DFT results

DFT-PBEsol predicts that Mg₄Bi [P3̄m1] has a ΔE_f of -0.01 eV per atom.
rev-vdW-DF2 gives ZrTiSe2S2 [P2/m] (2 + 2 superlattice) a ΔE_f of -1.41 eV per atom.
PET-MAD-S 1.6 (machine-learned potential) predicts that Sc₂Se₃ (scandium sesquiselenide) [Fddd] has a ΔE_f of -1.98 eV per atom.
optB86b-vdW gives SnGe₄O₉ [C2] a ΔE_f of -1.68 eV per atom.
r2SCAN+U predicts that MgMn₄O₈ [Pm] has a ΔE_f of -2.05 eV per atom.
DFT-HSE06 predicts that CoNiB₂ [Pmn2₁] has a ΔE_f of -0.16 eV per atom.
DFT-r2SCAN predicts that CsPaF6 [R-3] has a ΔE_f of -3.87 eV per atom.
DFT-r2SCAN predicts that HfTiMnCo [P4mm] has a ΔE_f of -0.22 eV per atom.